| compound | space group | case | theory | bandgap computed using the RPBE functional [eV] |
|---|---|---|---|---|
| calcium manganese technetium oxide (CaMnTc2O6) | R3 | compare: mixture | RPBE | 0.67 |
| hafnium osmium beryllium silicide (Hf3Os3BeSi2) | P-62m | compare: mixture | RPBE | 0.00 |